Calculations on InSbO3 in No. 62 with r²SCAN+rVV10 yield an average volume per atom of 13.3 A^3/atom. With HSE06, we obtain for a substitutional tin impurity adjacent to a substitutional phosphorus impurity in C in No. 227 (remark: P_C–Sn_C(-1) may not be converged) a total spin moment for q = -1 of 0 μ_B. With PBEsol, we obtain for a neutral Ni-on-Cu antisite (next to 8 Cu and 4 Ni) in Co2Ni3Cu2 in I4mm (35-atom cell) an electronic density of states near the Fermi level (within about 0.4 eV) of 1.028 states/eV per atom, a spin polarization near the Fermi level of -58.61 %, a total spin moment ms of the cell of 25.39 μ_B and a largest atomic spin magnetic moment of 1.716 μ_B. With r²SCAN + spin-orbit coupling, we obtain for electrons in MgZnSi2P4 in I-4 a highest power factor normalised by the relaxation time at 300 K of 7.7 ×10¹⁰ W/(m K² s), a highest power factor normalised by the relaxation time at 600 K of 24 ×10¹⁰ W/(m K² s) and a highest power factor normalised by the relaxation time at 900 K of 50 ×10¹⁰ W/(m K² s). Calculations on V8Co in No. 139 with r2SCAN yield a shear modulus G of 51 GPa. Calculations on CuSnSeF in P4/nmm with r²SCAN + spin-orbit coupling (remark: The undoped crystal's own electrons and holes change the coefficient by 10 μV/K or more up to 10¹⁸ per cm³ at 600 K and up to 10¹⁹ at 900 K, and the second set's often at heavier doping and lower temperature too. Those values, of which some even have their sign reversed, hang on the gap, and on giving electrons and holes the same relaxation time. r2SCAN usually makes a gap too narrow. HSE06 gives these bands a gap of 1.23 eV) yield a Seebeck coefficient at zero doping and 600 K with 1/τ(E) ∝ DOS(E) of -567 μV/K and a Seebeck coefficient at zero doping and 900 K with 1/τ(E) ∝ DOS(E) of -362 μV/K. Calculations on In2ZrSe3 in P21/m with HSE06 yield a computed VBM–CBM gap of 0.39 eV. With r2SCAN, we obtain for the (20-1) Mn3Ge5Br16 surface in No. 12 (remark: perhaps lowered by a distortion) a surface energy per unit area of 0.05 J m⁻². With r²SCAN+rVV10, we obtain for C6H20Br2N2O2 in No. 2 a shear modulus G of 7.5 GPa, a Young's modulus of 19.6 GPa, a Poisson's ratio σ of 0.30, a density of 1.84 g/cm3, a K of 16.3 GPa and a universal elastic anisotropy index of 0.82. Calculations on Ba2Au5Ge2 in No. 123 with r2SCAN yield a Ba 5d projected DOS at the Fermi level (states/eV per Ba atom) of 0.49, an Au 5d projected DOS at the Fermi level (states/eV per Au atom) of 0.045, a Ge 4s projected DOS at the Fermi level (states/eV per Ge atom) of 0.073 and a Ge 4p projected DOS at the Fermi level (states/eV per Ge atom) of 0.29. Calculations on ScNi2Al in Fm-3m with r2SCAN yield a mean on-site interatomic force constant (IFC) for Sc of 172 N/m, a mean on-site interatomic force constant (IFC) for Ni of 82 N/m and a mean on-site interatomic force constant (IFC) for Al of 122 N/m. Calculations on LiC5H3O2N4·2H2O in No. 1 with r²SCAN and r²SCAN+rVV10 yield a highest polar longitudinal optical phonon frequency of 3477 cm⁻¹.